Computed values

| formula | space group | method | result |
|---|---|---|---|
| Zr2BBi | P63/mmc | DFT (r2SCAN) | quadrupole asymmetry parameter for bismuth 0.00; Bi quadrupolar coupling constant C_Q (absolute value) 696 MHz; highest nuclear quadrupole resonance frequency of bismuth 116 MHz |
| rhombohedral Sc3In2Ga2N7 | R3m | DFT-PBEsol | elastic constant C13 102.2 GPa; elastic constant C33 392.9 GPa; elastic constant C44 88.00 GPa; polycrystalline Poisson's ratio ν (Hill average) 0.285 |
| RbNbO3 | P4mm | DFT (r2SCAN) | shear elastic modulus 32.4 GPa; elastic modulus 82.8 GPa; Poisson ratio (ν) 0.28; density ρ 4.64 g cm⁻³; bulk modulus (K) 35.3 GPa; universal elastic anisotropy index 4.5 |
| orthorhombic BaLu2O4 | Pnma | hybrid DFT (HSE06) | theoretical bandgap 4.69 eV |